With r²SCAN, we obtain for Ta3O2 (Aem2) an average Bader charge of Ta of 0.88 e and an average Bader charge of O of -1.32 e.

Calculations on CuCrTeO6 (P42nm) with r²SCAN yield a root-mean-square displacement of oxygen along the c axis at 298 K of 0.065 Å and a √⟨u_⊥c²⟩ of O at 298 K of 0.086 Å.

Calculations on YScSe$_2$ (R$\bar{3}$m) with r²SCAN yield a width of the hyperbolic frequency range of 0.00 eV and an avg. Im ε$_{inter}$ for λ from 800 to 2500 nm of 4.3.

With r2SCAN + spin-orbit coupling, we obtain for free holes in Sr$_8$Sb$_4$OF$_2$ (I4/mmm) a highest power factor normalised by the relaxation time at 300 K of 3.5 ×10¹⁰ W/(m K² s), a highest power factor normalised by the relaxation time at 600 K of 11 ×10¹⁰ W/(m K² s) and a highest power factor normalised by the relaxation time at 900 K of 20 ×10¹⁰ W/(m K² s).

Calculations on HfMoIr$_6$ (P4/mmm) with r²SCAN yield an unscreened Drude plasma energy of 5.20 eV, a minimum Drude plasma frequency over polarization directions of 5.12 eV, a solar energy absorption of an opaque layer of 36 %, a visible transmittance T$_{vis}$ at a film thickness of 10 nm of 9 %, a width of the hyperbolic frequency range of 0.00 eV and an avg. Im ε$_{inter}$ for λ from 800 to 2500 nm of 41.

Calculations on MgMn$_2$S$_4$ (Imma) with r²SCAN yield an average Bader charge of Mg of 1.70 e, an average Bader charge of Mn of 1.34 e and an average Bader charge of S of -1.09 e.

Calculations on Ca$_4$PdAg$_3$ (Pmm2) with r²SCAN yield a mean atoms-in-molecules (AIM) basin volume for Ca of 15.8 Å³, a mean atoms-in-molecules (AIM) basin volume for Pd of 35.8 Å³ and a mean atoms-in-molecules (AIM) basin volume for Ag of 36.0 Å³.

Calculations on Sn$_2$(SO$_4$)F$_2$·H$_2$O (P2$_1$/c) with r2SCAN+rVV10 yield an E above hull of 81 meV/atom, a cohesive energy of 4.20 eV/atom, a crystal density of 4.14 g/cm3 and a heat of formation with spin-orbit effects included of -1.641 eV/atom.

Calculations on Cu$_2$AuGe$_4$ (C2/m) with r²SCAN yield a V$_{zz}$ at the Cu nucleus of -0.83 ×10²¹ V/m², an EFG asymmetry parameter η at the Cu site of 0.11, a magnitude of e²qQ/h at the Cu site of 4.41 MHz and a highest NQR transition frequency for Cu of 2.21 MHz.

Calculations on NaY$_2$AgSe$_4$ (P2/m) (under uniaxial strain of -1% in the [010] direction) with r2SCAN+rVV10 yield a calculated band gap of 1.9 eV.

With r²SCAN, we obtain for Ca$_2$Rh$_2$Si (C2/c) a real part of the dielectric function at 633 nm of 2.7 and an imaginary permittivity ε″ at 633 nm of 17.

Calculations on MnO2 (R-3m) with r2SCAN+U+rVV10 yield a DOS effective mass m$_d$* of the conduction band of 2.4 m₀, an effective density of states in the conduction band at 300 K of 9.5e+19 per cm³, an energy distance to the next-lowest conduction band with the same spin orientation of 1.02 eV, an opposite-spin CB edge relative to the overall CB minimum of 0.54 eV, a valence-band hole effective mass of 2.7 m₀ and a hole DOS mass m$_{dh}$ of 7.1 m₀.